Calculated properties

Within r²SCAN+rVV10, non-crystalline zinc gallium indium aluminum oxide (Ga/(Zn+Ga+In+Al) = 0.3, In/(Zn+Ga+In+Al) = 0.23, Al/(Zn+Ga+In+Al) = 0.14) (remark: a learned potential made the glass) is found to have a vibrational entropy at 300 K of 2.49 k_B per atom and a zero-point energy of 67.5 meV/atom.

Within r²SCAN+rVV10, non-crystalline silicon calcium magnesium oxide (Ca/(Si+Ca+Mg) = 0.36, Mg/(Si+Ca+Mg) = 0.09) (remark: a learned potential made the glass) is found to have a vibrational entropy at 300 K of 2.00 k_B per atom and a zero-point energy of 88.2 meV/atom.

Within r²SCAN+rVV10, amorphous Sb55Ge8S37 (remark: a learned potential made the glass) is found to have a vibrational entropy at 300 K of 4.85 k_B per atom and a zero-point energy of 28.0 meV/atom.

Within r²SCAN, a-Ni–Hf–P (45 at.% Ni, 31 at.% Hf and 24 at.% P) (remark: a learned potential made the glass) is found to have a vibrational entropy at 300 K of 3.85 k_B per atom and a zero-point energy of 36.1 meV/atom.

Within r²SCAN+rVV10, non-crystalline Ge–Te–Se (23 at.% Ge, 35 at.% Te and 42 at.% Se) (remark: a learned potential made the glass) is found to have a vibrational entropy at 300 K of 5.30 k_B per atom and a zero-point energy of 24.3 meV/atom.

non-crystalline zinc silicon oxide (Si/(Zn+Si) = 0.2) was studied in r²SCAN+rVV10 (remark: a learned potential made the glass), where its vibrational entropy at 300 K equals 2.56 k_B per atom and its zero-point energy equals 69.7 meV/atom.

a-ZrTi (atomic ratio Zr:Ti = 80:20) was studied in r²SCAN (remark: a learned potential made the glass), where its vibrational entropy at 300 K equals 4.65 k_B per atom and its zero-point energy equals 25.4 meV/atom.

Within r²SCAN+rVV10, non-crystalline Ag–Sb–S (21 at.% Ag, 7 at.% Sb and 72 at.% S) (remark: a learned potential made the glass) is found to have a vibrational entropy at 300 K of 4.39 k_B per atom and a zero-point energy of 35.3 meV/atom.